First-principles data

Compound  Space group  Method  Result
LuNi4P2  P42/mnm  r2SCAN meta-GGA  centre of gravity of the occupied P 3p states with respect to the Fermi energy -5.26 eV
Y4PdSeS2  P2/m  r2SCAN meta-GGA  centre of gravity of the occupied S 3p states with respect to the Fermi energy -5.27 eV